Calculated properties

Calculations on Ti2PtCu (P4/mmm) with DFT-PBEsol yield a unit cell volume (4 atoms) of 58.68 Å³.

Calculations on Cs5AuTe2 (R-3m) with DFT-PBE yield a unit-cell volume (hexagonal axes, Z = 6) of 2954 Å³ and a volume per atom of 61.55 Å³.

Calculations on Rb2HgSe (Fm-3m) with SevenNet-0 (machine-learned potential) yield a volume of the conventional unit cell of 583.3 Å³ and a number of formula units Z of 4.

With r²SCAN+rVV10, we obtain for Y5InTe4 (Immm) a volume of the conventional unit cell (20 atoms) of 583.8 Å³.

Calculations on 2H-CuInO2 (P63/mmc) with DFT-PBE yield a unit cell volume (8 atoms) of 113.0 Å³ and a volume per atom of 14.12 Å³.

Calculations on Li3NbO4 (I-43m) with DFT-HSE06 yield a unit cell volume of 590.7 Å³ and a number of formula units Z of 8.

Calculations on In2PSb (P-4m2) with PBEsol+D3(BJ)-ATM yield a conventional cell volume of 115.7 Å³, a number of atoms in the cell of 4 and a volume per atom of 28.92 Å³.

With MACE-MPA-0+D3(BJ) (machine-learned potential), we obtain for BiSbSe2Te (R3m) a unit-cell volume (hexagonal axes) of 436.2 Å³ and a number of formula units Z of 3.

With MACE-MPA-0 (machine-learned potential), we obtain for In6AlP7 (I-4m2) a unit cell volume of 720.9 Å³ and a number of formula units Z of 2.

With vdW-DF3-opt2, we obtain for HfZrPtS6 (P3m1) a unit cell volume (Z = 1) of 187.8 Å³ and a volume per atom of 20.87 Å³.

Calculations on GeSi6C (P3m1) with optB86b-vdW yield a cell volume (Z = 1) of 144.8 Å³.

With DFT-PBEsol, we obtain for Al2AsSb (R3m) a unit cell volume (hexagonal axes) of 312.5 Å³, a number of formula units Z of 3 and a volume per atom of 26.04 Å³.

Calculations on titanium dioxide (P3121) with DFT-PBEsol yield a unit cell volume (Z = 3) of 176.3 Å³.

With DFT-PBEsol, we obtain for NbVB2 (I41md) a unit cell volume of 161.6 Å³ and a number of atoms in the cell of 16.

With r²SCAN+rVV10, we obtain for LaAgSb2O5 (P-1) a cell volume of 1138 Å³ and a number of formula units Z of 8.

With PET-MAD-S 1.6 (machine-learned potential), we obtain for Li2SnN2 (P-3m1) a unit cell volume of 49.71 Å³, a number of formula units Z of 1 and a volume per atom of 9.942 Å³.